Calculated properties

When Pb2Be4Ir9La2 in P6/mmm, hexagonal is calculated with DFT (r2SCAN), the total spin moment is 0.00 μB/formula unit.
We ran DFT (r2SCAN) on W4Nb4Bi9AgO36 in Pm, monoclinic and found that its total spin moment is 0.00 μB/formula unit.
We ran DFT-PBE on BeNi2Ti in Fm-3m, cubic and found that its total spin moment is 0.00 μB/formula unit.
When MnCo2Pb in Fm-3m is calculated with DFT (LDA), the total spin moment is 5.06 μB/formula unit.